Calculated properties

With HSE, we obtain for La3Au2 (Fmmm) a cell volume V of 598.4 Å³ and a number of formula units Z of 4.

With MACE-MPA-0 (machine-learned potential), we obtain for RuPtNi3Al3 (Amm2) a unit cell volume (Z = 2) of 204.5 Å³.

With r2SCAN+rVV10, we obtain for In2GeS5 (P-1) a conventional cell volume (32 atoms) of 709.4 Å³.

With GGA-PBEsol, we obtain for Sc4ZrN5 (I4/m) a cell volume V of 224.9 Å³ and a number of formula units Z of 2.

Calculations on AmZn3P3 (Cmcm) with r²SCAN yield a volume of the conventional unit cell (Z = 4) of 546.3 Å³.

Calculations on Pd3In2Bi2 (R-3m) with r2SCAN+rVV10 yield a cell volume (hexagonal axes, Z = 3) of 453.2 Å³.

With HSE, we obtain for Si2(CN2)N2 (Aea2) a cell volume of 370.4 Å³, a number of atoms in the cell of 28 and a volume per atom of 13.23 Å³.

With GGA-PBEsol, we obtain for Tl2Ag2SeS (Pmma) a unit cell volume of 281.9 Å³ and a number of atoms in the cell of 12.

Calculations on Ga4AlAsP2Sb2 (Cm) with LDA yield a conventional cell volume (20 atoms) of 468.7 Å³.

Calculations on MgSnSSe (R3m) with LDA yield a volume of the unit cell (hexagonal axes, Z = 3) of 264.7 Å³ and a volume per atom of 22.06 Å³.

Calculations on Ta4Be2C5 (P-3m1) with r²SCAN yield a volume of the unit cell (Z = 1) of 109.9 Å³.

With revPBE+D3, we obtain for GdPt2 (Fd-3m) a cell volume (Z = 8) of 437.8 Å³ and a volume per atom of 18.24 Å³.

With r²SCAN, we obtain for Hf4N4SO (Cmmm) a unit cell volume (Z = 2) of 371.6 Å³.

Calculations on CaCuIn3 (Pnma) with r2SCAN+rVV10 yield a unit cell volume of 452.0 Å³ and a number of formula units Z of 4.

Calculations on ordered In0.125Ga0.375Al0.5 (Pm) with r²SCAN yield a conventional cell volume (8 atoms) of 143.6 Å³.

Calculations on ordered Hf0.5Zr0.5O2 (Cmmm) with MACE-MPA-0+D3(BJ) (machine-learned potential) yield a unit cell volume (12 atoms) of 154.3 Å³ and a volume per atom of 12.86 Å³.

Calculations on Cd4MgHgBe2Te8 (Imm2) with HSE yield a unit cell volume of 1009 Å³ and a number of atoms in the cell of 32.

Calculations on B1 MgO with PBEsol+U yield a unit cell volume (Z = 4) of 74.81 Å³ and a volume per atom of 9.352 Å³.

With LDA, we obtain for ZrTiMoC (P-6m2) a conventional cell volume (8 atoms) of 113.9 Å³.

Calculations on Al2Se5 (I4/m) with LDA yield a conventional cell volume of 319.3 Å³ and a number of formula units Z of 2.

With GGA-PBE, we obtain for Ta2Nb3C2N3 (Amm2) a unit cell volume (20 atoms) of 223.3 Å³.

With PET-OMat-S (machine-learned potential), we obtain for Ti4Ni4SnGeSi2 (Pm) a cell volume V of 171.5 Å³ and a number of formula units Z of 1.

With MACE-MPA-0 (machine-learned potential), we obtain for CrSnS2 (R-3m) (remark: not the ground state) a unit-cell volume (hexagonal axes, Z = 3) of 263.5 Å³.

Calculations on BiSb3Te6 (Pm) with MACE-MPA-0+D3(BJ) (machine-learned potential) yield a unit cell volume of 321.8 Å³, a number of atoms in the cell of 10 and a volume per atom of 32.18 Å³.

With r²SCAN, we obtain for NiSn2 (P-1) a unit cell volume of 122.0 Å³, a number of atoms in the cell of 6 and a volume per atom of 20.34 Å³.

With GGA-PBEsol, we obtain for Al2Si2O7 (P21/c) a unit cell volume of 230.1 Å³ and a number of atoms in the cell of 22.

With r²SCAN, we obtain for Ir3NiGe4 (Pm) a cell volume V (Z = 1) of 121.1 Å³.

With BEEF-vdW, we obtain for NdAg3As (P4/nmm) a volume of the conventional unit cell of 232.6 Å³, a number of formula units Z of 2 and a volume per atom of 23.26 Å³.

Calculations on Ba3BiN (P63/mmc) with r2SCAN+rVV10 yield a unit-cell volume (Z = 2) of 335.0 Å³.

Calculations on In2(BF4)F (Cm) with r2SCAN+rVV10 yield a unit cell volume of 259.7 Å³ and a number of atoms in the cell of 16.

With r²SCAN, we obtain for CoRu5Sn6 (C2/m) a volume of the unit cell (Z = 2) of 465.8 Å³ and a volume per atom of 19.41 Å³.

Calculations on SrZrCO (P3m1) with MACE-MPA-0 (machine-learned potential) yield a volume of the conventional unit cell of 75.96 Å³ and a number of formula units Z of 1.